formula; space group; case; functional; remark; result
S3 Ti1; P21/m, No. 11; p-type transport; r2SCAN+SOC; The undoped crystal's own electrons and holes change the coefficient by 10 μV/K or more up to 10¹⁹ per cm³ at 600 K and up to 10¹⁹ at 900 K, and the second set's often at heavier doping and lower temperature too. Those values hang on the gap, and on giving electrons and holes the same relaxation time. r2SCAN usually makes a gap too narrow. HSE06 gives these bands a gap of 1.08 eV; "thermopower at room temperature for a doping level of 1e+18 cm⁻³ 532 μV K⁻¹; thermopower at room temperature for a doping level of 1e+19 cm⁻³ 335 μV K⁻¹; thermopower at room temperature for a doping level of 1e+20 cm⁻³ 142 μV K⁻¹; thermopower at room temperature for a doping level of 1e+21 cm⁻³ 57 μV K⁻¹"
Ba2 Ca2 Mg1; I4/mmm, No. 139; -; r²SCAN; -; "orbital-resolved DOS at EF for Ba 5d (eV⁻¹ per Ba atom) 1.02; orbital-resolved DOS at EF for Ca 3d (eV⁻¹ per Ca atom) 0.53"
Fe1 Hf2 Ir1; P4/mmm, No. 123; -; r²SCAN; -; "relative change in magnetic moment per unit volumetric strain, (dM/M)/(dV/V) 2.46; hydrostatic bulk modulus 184 GPa"
rhombohedral BiI3; -; point defect Sn_Bi, assuming phase equilibrium with the bulk decomposition products; r2SCAN+rVV10 with HSE06 band edges; -; formation energy (EF = Eg/2) 0.45 eV
O8 Sn1 Sr6; Fm-3m, No. 225; point defect Mn_Sn; r2SCAN with HSE06 band edges; further charges may be stable; emission FWHM at room temperature for electron capture in charge state +1 0.55 eV
S2 Se2 Sn5 Te1; R3m, No. 160; -; PBEsol; -; frequency of the lowest Γ-point optical mode (negative values denote imaginary frequencies) 19.40 1/cm
CH2N4; P1; -; r2SCAN+D3(BJ); -; frequency of the lowest Γ-point optical mode (negative values denote imaginary frequencies) 138.1 1/cm
Li2BaCd2Ge2; R-3m; -; r²SCAN; -; worst-axis ρ0λ 56.0 ×10⁻¹⁶ Ω m²